Within r²SCAN+rVV10, antimony-tellurium glass (47 at.% Sb and 53 at.% Te) (remark: a learned potential made the glass; this method failed its lab check; its conductivities tend to be low) is found to have an Allen-Feldman thermal conductivity at 300 K of 0.158 W m-1 K-1 and a thermal diffusivity α at 300 K of 0.137 mm²/s.
germanium-antimony-tellurium-selenium glass (45 at.% Ge, 11 at.% Sb, 15 at.% Te and 29 at.% Se) was studied in r²SCAN+rVV10 (remark: a learned potential made the glass; this method failed its lab check; its conductivities tend to be low), where its Allen-Feldman thermal conductivity at 300 K equals 0.184 W m-1 K-1 and its thermal diffusivity α at 300 K equals 0.130 mm²/s.
Within r²SCAN+rVV10, amorphous La44Ta25Si21Hf10 oxide (remark: a learned potential made the glass; this method failed its lab check; its conductivities tend to be low) is found to have an Allen-Feldman thermal conductivity at 300 K of 0.618 W m-1 K-1 and a thermal diffusivity α at 300 K of 0.292 mm²/s.
amorphous As38Ge29Se33 was studied in r²SCAN+rVV10 (remark: a learned potential made the glass; this method failed its lab check; its conductivities tend to be low), where its Allen-Feldman thermal conductivity at 300 K equals 0.190 W m-1 K-1 and its thermal diffusivity α at 300 K equals 0.128 mm²/s.
indium-germanium-tellurium glass (5 at.% In, 23 at.% Ge and 72 at.% Te) was studied in r²SCAN+rVV10 (remark: a learned potential made the glass; this method failed its lab check; its conductivities tend to be low), where its Allen-Feldman thermal conductivity at 300 K equals 0.127 W m-1 K-1 and its thermal diffusivity α at 300 K equals 0.110 mm²/s.
Within r²SCAN+rVV10, amorphous Al60La40 oxide (remark: a learned potential made the glass; this method failed its lab check; its conductivities tend to be low) is found to have an Allen-Feldman thermal conductivity at 300 K of 0.834 W m-1 K-1 and a thermal diffusivity α at 300 K of 0.377 mm²/s.
Within r²SCAN+rVV10, Nb-Ba-Te-O glass (cation ratio Nb:Ba:Te = 32:9:59) (remark: a learned potential made the glass; this method failed its lab check; its conductivities tend to be low) is found to have an Allen-Feldman thermal conductivity at 300 K of 0.537 W m-1 K-1 and a thermal diffusivity α at 300 K of 0.267 mm²/s.
Within r²SCAN+rVV10, Mg-Al-Si-O glass (cation ratio Mg:Al:Si = 36:33:31) (remark: a learned potential made the glass; this method failed its lab check; its conductivities tend to be low) is found to have an Allen-Feldman thermal conductivity at 300 K of 1.22 W m-1 K-1 and a thermal diffusivity α at 300 K of 0.523 mm²/s.
Ta-Ti-Ge-Hf-O glass (cation ratio Ta:Ti:Ge:Hf = 52:21:20:7) was studied in r²SCAN+rVV10 (remark: a learned potential made the glass; this method failed its lab check; its conductivities tend to be low), where its Allen-Feldman thermal conductivity at 300 K equals 0.690 W m-1 K-1 and its thermal diffusivity α at 300 K equals 0.311 mm²/s.
amorphous Si71Ca29 oxynitride with 66% N was studied in r²SCAN+rVV10 (remark: a learned potential made the glass; this method failed its lab check; its conductivities tend to be low), where its Allen-Feldman thermal conductivity at 300 K equals 0.987 W m-1 K-1 and its thermal diffusivity α at 300 K equals 0.484 mm²/s.
Within r²SCAN+rVV10, amorphous Hf56Sc44 oxide (remark: a learned potential made the glass; this method failed its lab check; its conductivities tend to be low) is found to have an Allen-Feldman thermal conductivity at 300 K of 0.914 W m-1 K-1 and a thermal diffusivity α at 300 K of 0.354 mm²/s.
Zn-Ge-W-In-O glass (cation ratio Zn:Ge:W:In = 44:30:20:6) was studied in r²SCAN+rVV10 (remark: a learned potential made the glass; this method failed its lab check; its conductivities tend to be low), where its Allen-Feldman thermal conductivity at 300 K equals 0.579 W m-1 K-1 and its thermal diffusivity α at 300 K equals 0.254 mm²/s.
Within r²SCAN+rVV10, Hf18.8Al9.4La9.4O55.5N6.9 glass (remark: a learned potential made the glass; this method failed its lab check; its conductivities tend to be low) is found to have an Allen-Feldman thermal conductivity at 300 K of 0.774 W m-1 K-1 and a thermal diffusivity α at 300 K of 0.329 mm²/s.
Within r²SCAN+rVV10, amorphous Si80P20 oxide (remark: a learned potential made the glass; this method failed its lab check; its conductivities tend to be low) is found to have an Allen-Feldman thermal conductivity at 300 K of 0.863 W m-1 K-1 and a thermal diffusivity α at 300 K of 0.513 mm²/s.
Within r²SCAN+rVV10, germanium-selenium glass (44 at.% Ge and 56 at.% Se) (remark: a learned potential made the glass; this method failed its lab check; its conductivities tend to be low) is found to have an Allen-Feldman thermal conductivity at 300 K of 0.184 W m-1 K-1 and a thermal diffusivity α at 300 K of 0.128 mm²/s.